- fcc Al(110) on zircon-type NbBO₄(100): r²SCAN+rVV10 with HSE06 band edges (remark: this method failed a lab check: a barrier's change between two metals on one substrate) Ec − EF at the interface 0.437 eV, EF − Ev at the interface 3.87 eV
- fcc Cu(100) on cubic Y₂Ti₂O₇(100): r²SCAN+rVV10 with HSE06 band edges (remark: this method failed a lab check: a barrier's change between two metals on one substrate) Ec − EF at the interface 1.36 eV, EF − Ev at the interface 3.15 eV
- Fm-3m Au(110) on I-42d MgSiAs2(101): r²SCAN+rVV10 with HSE06 band edges (remark: this method failed a lab check: a barrier's change between two metals on one substrate) Ec − EF at the interface 1.07 eV, EF − Ev at the interface 0.685 eV
- β-Mo₂N(101) on rhombohedral InF₃(011̄2): r²SCAN+rVV10 with HSE06 band edges (remark: this method failed a lab check: a barrier's change between two metals on one substrate) Ec − EF at the interface 0.707 eV, EF − Ev at the interface 5.73 eV
- Ta₂Se/1L SnS contact: r²SCAN+rVV10 with HSE06 band edges (remark: this method failed a lab check: a barrier's change between two contacts, against spectra) Ec − EF at the interface 0.866 eV, EF − Ev at the interface 1.27 eV
- Nb₃In on top of Si(111): r²SCAN with HSE06 band edges (remark: this method failed its lab check) Ec − EF at the interface 0.39 eV, EF − Ev at the interface 0.73 eV
- ScNi on top of F-terminated diamond(111): r²SCAN with HSE06 band edges (remark: this method failed its lab check) Ec − EF at the interface 0.60 eV, EF − Ev at the interface 4.70 eV
- fcc Al(111) on monoclinic MnPS₃(001): r²SCAN+rVV10 with HSE06 band edges (remark: this method failed a lab check: a barrier's change between two metals on one substrate) Ec − EF at the interface 0.569 eV, EF − Ev at the interface 2.42 eV
- Au(001) on top of YF₃(111): r²SCAN+rVV10 with HSE06 band edges Ec − EF at the interface 4.86 eV
- D03 Fe₃Si(110) on cubic GaAs(110): r²SCAN+rVV10 with HSE06 band edges (remark: this method failed a lab check: a barrier's change between two metals on one substrate) Ec − EF at the interface 0.259 eV, EF − Ev at the interface 1.05 eV
- Hf₅Sn₃ on top of Ga₂AsP(110): r²SCAN with HSE06 band edges (remark: this method failed its lab check) Ec − EF at the interface 0.99 eV, EF − Ev at the interface 0.82 eV
- B2 HoMg(100) on triclinic CaGe₂O₅(010): r²SCAN+rVV10 with HSE06 band edges (remark: this method failed a lab check: a barrier's change between two metals on one substrate; 4f levels left out) Ec − EF at the interface 0.30 eV, EF − Ev at the interface 4.36 eV
- ScAg₄ on top of Ge(100): r²SCAN with HSE06 band edges (remark: this method failed its lab check) Ec − EF at the interface 0.31 eV, EF − Ev at the interface 0.35 eV
- Sc₃Si₅ on top of InAs(110): r²SCAN with HSE06 band edges (remark: this method failed a lab check: a barrier's change between two contacts on one III–V crystal; this method failed a lab check: a barrier's change between two nitrides or other such compounds on Si or Ge) Ec − EF at the interface -0.409 eV, EF − Ev at the interface 0.658 eV
- TaN(101̄1) (P6̄m2) on orthorhombic GeS(100): r²SCAN+rVV10 with HSE06 band edges (remark: this method failed a lab check: a barrier's change between two metals on one substrate) Ec − EF at the interface 0.20 eV, EF − Ev at the interface 1.49 eV
- NiSi₂ on top of F-terminated diamond(111): r²SCAN with HSE06 band edges (remark: this method failed its lab check) Ec − EF at the interface 1.26 eV, EF − Ev at the interface 4.04 eV